First-principles data

Within r2SCAN meta-GGA, Ge2B2O5 [P1] (temp. 300 K) is found to have a frequency below which heat is carried (50%) of 40 cm-1 and a frequency below which heat is carried (90%) of 97 cm-1.

1T-Gd2CCl2 (temp. 300 K) was studied in r2SCAN+rVV10, where its frequency below which heat is carried (50%) equals 50 cm-1 and its frequency below which heat is carried (90%) equals 159 cm-1.

Within r2SCAN meta-GGA, CrO(SeO4) [P-1] (temp. 600 K) is found to have a frequency below which heat is carried (50%) of 83 cm-1 and a frequency below which heat is carried (90%) of 410 cm-1.

orthorhombic LaS2 (temp. 600 K) was studied in r2SCAN meta-GGA, where its frequency below which heat is carried (50%) equals 51 cm-1 and its frequency below which heat is carried (90%) equals 132 cm-1.

MgSiTeO6 [P-31c] (temp. 300 K) was studied in r2SCAN meta-GGA, where its frequency below which heat is carried (50%) equals 92 cm-1 and its frequency below which heat is carried (90%) equals 196 cm-1.

Within r2SCAN meta-GGA, arsenopyrite-type FeAsTe (temp. 300 K) is found to have a frequency below which heat is carried (50%) of 73 cm-1 and a frequency below which heat is carried (90%) of 135 cm-1.

strontium silver phosphide (SrAgP) [P63/mmc] (temp. 300 K) was studied in r2SCAN meta-GGA, where its frequency below which heat is carried (50%) equals 70 cm-1 and its frequency below which heat is carried (90%) equals 134 cm-1.

Within r2SCAN+U, magnesium manganese vanadium oxide (MgMn2V2O8) [Amm2] (temp. 600 K) is found to have a frequency below which heat is carried (50%) of 64 cm-1 and a frequency below which heat is carried (90%) of 274 cm-1.

barium yttrium iron oxide (Ba2YFeO5) [P21/c] (temp. 300 K) was studied in r2SCAN+U, where its frequency below which heat is carried (50%) equals 38 cm-1 and its frequency below which heat is carried (90%) equals 171 cm-1.

barium germanide (Ba2Ge) [Pnma] (temp. 300 K) was studied in r2SCAN meta-GGA, where its frequency below which heat is carried (50%) equals 25 cm-1 and its frequency below which heat is carried (90%) equals 83 cm-1.

Within r2SCAN meta-GGA, β-CdUO4 (temp. 300 K) is found to have a frequency below which heat is carried (50%) of 59 cm-1 and a frequency below which heat is carried (90%) of 249 cm-1.

Ga5P3Te2S [Pmm2] (temp. 300 K) was studied in r2SCAN meta-GGA, where its frequency below which heat is carried (50%) equals 48 cm-1 and its frequency below which heat is carried (90%) equals 100 cm-1.

Within r2SCAN meta-GGA, rock-salt GaN (temp. 300 K) is found to have a frequency below which heat is carried (50%) of 99 cm-1 and a frequency below which heat is carried (90%) of 344 cm-1.

tin sulfide (SnS2) [R-3m] (temp. 600 K) was studied in r2SCAN+rVV10, where its frequency below which heat is carried (50%) equals 66 cm-1 and its frequency below which heat is carried (90%) equals 143 cm-1.

Ba2PtSe [R-3m] (at 300 K) was studied in r2SCAN+rVV10, where its frequency below which heat is carried (50%) equals 40 cm-1 and its frequency below which heat is carried (90%) equals 90 cm-1.

L12 Cu3Al [Pm-3m] (temp. 600 K) was studied in r2SCAN meta-GGA, where its frequency below which heat is carried (50%) equals 89 cm-1 and its frequency below which heat is carried (90%) equals 159 cm-1.

potassium gold oxide (KAuO) [I4/mmm] (temp. 300 K) was studied in r2SCAN meta-GGA, where its frequency below which heat is carried (50%) equals 27 cm-1 and its frequency below which heat is carried (90%) equals 77 cm-1.

Within r2SCAN meta-GGA, K2AuPO4 [P21/m] (at 300 K) is found to have a frequency below which heat is carried (50%) of 30 cm-1 and a frequency below which heat is carried (90%) of 125 cm-1.